Simulation summary

Calculations on Mn₂TiF₈ in C2/m, No. 12 with r²SCAN+U yield a magnetization M of 0.00 μB/atom.